DFT results

At the r2SCAN with the gap of HSE06, with independent particles level, Ca3Mo2O7 [Cmc21] shows a film's extinction coefficient k at 248 nm of 0.42 and a film's refractive index n at 248 nm of 2.37.
At the r2SCAN, with independent particles level, tau-MnAl [P4/mmm] shows a film's extinction coefficient k at 248 nm of 2.31 and a film's refractive index n at 248 nm of 2.21.